Simulation summary

When CaRhPdP2 (space group I-4m2, #119) is calculated with r²SCAN, the average atomic basin volume of calcium from Bader analysis is 12.4 Å³, the average atomic basin volume of rhodium from Bader analysis is 17.4 Å³, the average atomic basin volume of palladium from Bader analysis is 16.8 Å³ and the average atomic basin volume of phosphorus from Bader analysis is 16.8 Å³.
When ScMg2 (space group Cmcm, #63) is calculated with r²SCAN, the average atomic basin volume of scandium from Bader analysis is 19.0 Å³ and the average atomic basin volume of magnesium from Bader analysis is 25.3 Å³.